Formula, Symmetry, System, Functional, Remark, Result
YCuZn11, C2/m, -, r2SCAN, -, imaginary part of the dielectric constant due to interband transitions at 0.5 eV 79; imaginary part of the dielectric constant due to interband transitions at 0.75 eV 51; imaginary part of the dielectric constant due to interband transitions at 1 eV 41; imaginary part of the dielectric constant due to interband transitions at 1.25 eV 30; imaginary part of the dielectric constant due to interband transitions at 1.5 eV 25; imaginary part of the dielectric constant due to interband transitions at 2 eV 24
tetragonal MgF2(100)/rhombohedral Al2O3(01-12) heterointerface, -, -, r2SCAN+rVV10 with HSE06 band edges, -, valence band step from Al2O3 to MgF2 -2.38 eV; conduction band step from Al2O3 to MgF2 -0.94 eV
Sr2BiAlS5, Cmc21, -, r2SCAN, -, largest electro-optic tensor element rij 5.01 pm/V; maximum electro-optic figure of merit n³r 71.6 pm/V; max. EO figure of merit n³r/εr (εr parallel to the field) 2.95 pm/V
Pd2GaBi, Pmmn, -, r2SCAN, -, ΔHf -0.42 eV/atom
V8Mn, I4/mmm, -, r2SCAN, -, ⟨V_Bader⟩(V) 12.7 Å³; ⟨V_Bader⟩(Mn) 15.0 Å³
Zr2NbRuN4, Pmm2, -, WC, -, mean density of states in a window of roughly ±0.2 eV centred on EF 0.614 states/eV per atom
amorphous ZnSnO3, -, "Si on Zn's site, mean over sites", HSE06, this method failed its lab check; a learned potential made the glass; often metastable; the carrier often lies away from the defect, charge-state transition level (2+/0) referenced to the VBM 2.86 eV; charge-state transition level (2+/0) under the CBM -0.36 eV
LuScGe2, Pmmn, -, r2SCAN, -, density ρ 7.57 g cm⁻³; E_hull (compound itself excluded from the hull) 7 meV per atom; cohesive energy Ec 4.91 eV/atom; density of states at the Fermi energy 0.43 per eV per atom